Calculated properties

[r2SCAN+rVV10] PbBi2Te4 (R-3m): proportion of the positive part of the thermal expansion coefficient α at 300 K cancelled by phonons with Grüneisen parameter γ < 0, from the r2SCAN functional = 0.00 %, min. directional CLTE (r2SCAN, 300 K) = 13.6 ×10⁻⁶ K⁻¹, maximum coefficient of linear thermal expansion in any direction at 300 K (r2SCAN) = 18.1 ×10⁻⁶ K⁻¹
[r²SCAN] Cu2 Lu2 O5 (Pna2₁, no. 33): proportion of the positive part of the thermal expansion coefficient α at 300 K cancelled by phonons with Grüneisen parameter γ < 0, from the r2SCAN functional = 10 %, r2SCAN full-QHA average linear CTE at 300 K = 5.2 ×10⁻⁶ K⁻¹, thermoelastic relaxation strength Δ_TE (r²SCAN, T = 300 K) = 3.66 parts per thousand